Compound & Symmetry & Functional & Result \\
\hline
MgZnSi2P4 & Cm & PET-OMAD-S+D3(BJ) (machine-learned potential) & conventional cell volume 307.9 Å³; number of atoms in the cell 16 \\
half-Heusler LiMgP & F-43m & PBEsol & volume of the unit cell (12 atoms) 212.6 Å³ \\
BaIn$_2$Bi & Cmcm & r2SCAN+rVV10 & conventional cell volume (16 atoms) 541.6 Å³ \\
CuV$_2$O$_6$ & Amm2 & MACE-MPA-0+D3(BJ) (machine-learned potential) & volume of the unit cell (18 atoms) 268.8 Å³ \\
Cu$_2$Al$_2$O$_5$ & P2/c & r2SCAN & unit-cell volume (72 atoms) 681.1 Å³ \\
TaNbP2 & Imm2 & PBE & unit-cell volume 127.4 Å³; number of formula units Z 2; volume per atom 15.93 Å³ \\
Ba$_2$PdO$_4$ & Cmmm & B3LYP+SOC & cell volume V (14 atoms) 278.4 Å³ \\
BiB$_2$AsO$_6$ & P2$_1$ & HSE06 & unit cell volume 478.2 Å³; number of formula units Z 2; volume per atom 23.91 Å³ \\
MoCr$_5$Al$_2$ & P-4m2 & PBEsol & volume of the conventional unit cell (8 atoms) 98.50 Å³ \\
Lu2CuRuO6 & P21/c & r2SCAN & volume of the unit cell (20 atoms) 223.8 Å³ \\
LaSbTe$_3$ & Pnma & r2SCAN+rVV10 & volume of the conventional unit cell 639.0 Å³; number of atoms in the cell 20; volume per atom 31.95 Å³ \\
ordered In$_{0.5}$Ga$_{0.5}$Se$_{0.5}$Te$_{0.5}$ & P-6m2 & PBE+D3 & unit cell volume (8 atoms) 246.9 Å³ \\